Calculated properties

formula & space group & method & remark & Pugh's ratio B/G & vl [km/s] & transverse elastic wave velocity vt [km/s] & Debye-averaged speed of sound [km/s] & Debye temperature TD [K] & lower limit of lattice thermal conductivity [W m⁻¹ K⁻¹] \\
\hline
NaV(SO4)2 & C2/m & r2SCAN+U & - & 1.41 & 5.32 & 3.21 & 3.55 & 458 & 1.2 \\
La4Pd12Si & Im-3m, #229 & r2SCAN & metallic, and in good metals electrons carry most of the heat & 4.79 & 4.02 & 1.63 & 1.84 & 207 & 0.58 \\
YAg3Te3 & R-3 & r2SCAN+rVV10 & - & 2.41 & 3.09 & 1.60 & 1.79 & 177 & 0.39 \\
HfCoCuAl & P-3m1, #164 & r2SCAN & metallic, and in good metals electrons carry most of the heat & 1.80 & 5.14 & 2.91 & 3.23 & 393 & 1.0 \\